First-principles data

[HSE06] SmNi2P2 (space group #69), +2% biaxial strain in the (001) plane: N(E) within ~0.4 eV of E_F = 0.333 states/eV per atom, highest spin moment of any atom = 5.159 Bohr magnetons
[PBEsol] ZrTaIr2Si2 (space group #11), germanium substitutional on silicon (Ge_Si) (9-fold site), 1 in 8: N(E) within ~0.4 eV of E_F = 0.479 states/eV per atom